{"formula": "P6/mmm YSi2(11-20) on I4/m Ga2Te5(100)", "xc": "r2SCAN+rVV10 with HSE06 band edges", "remark": "this method failed a lab check: a barrier's change between two metals on one substrate", "ΦBn [eV]": 1.22, "ΦBp [eV]": 0.27}
{"formula": "K2Cl3F6", "sg": "P-1", "xc": "r2SCAN meta-GGA", "atomic volume [Å^3/atom]": 19}